Simulation summary

With r²SCAN, we obtain for BaTi2O5 [C2/m, #12] an E_hull of 8 meV per atom, an E_coh of 6.59 eV/atom and a ρ of 5.11 g/cm^3. In the lab, BaTi2O5 (monoclinic, C2) shows a density of 5.2 g/cm³ (single crystal).

With r2SCAN+U, we obtain for Na2FeAlSi4O12 [C2, #5] an E_hull of 1 meV per atom and a ρ of 3.46 g/cm^3.

With r²SCAN, we obtain for LiTaN2 [C2/c, #15] an E_hull of 9 meV per atom, an E_coh of 6.04 eV/atom, a ρ of 8.77 g/cm^3 and an energy of formation including the spin-orbit interaction of -1.264 eV/atom.

With r²SCAN, we obtain for Lu3Y13O24 [C2, #5] an E_hull of 2 meV per atom, an E_coh of 7.24 eV/atom and a ρ of 5.82 g/cm^3.